Calculated properties

[SCAN] rock-salt titanium carbide: density of states within about 0.4 eV of the Fermi level = 0.138 states/eV per atom